DFT results

AMSET without the carriers' screening of phonons (r2SCAN's bands fitted to HSE06's, with spin-orbit coupling) predicts that monoclinic MgNa₂SiO₄ (Pc) has a p-type carrier mobility at 900 K computed with AMSET of 0.0 cm²/(V s), a p-type PF_max (AMSET, 900 K) of 0.4 μW/(cm K²), an AMSET-predicted Seebeck coefficient α at n_h = 10¹⁹ cm⁻³ and T = 900 K of 658 μV K⁻¹, a figure of merit zT at 900 K and optimal hole doping, using an assumed value of κ_l of 0.04, a μ_h (AMSET, 900 K, second-best axis) of 0.0 cm²/(V s) and a polar optical phonon scattering rate of holes in the pure crystal at 900 K of 1801.7 per ps.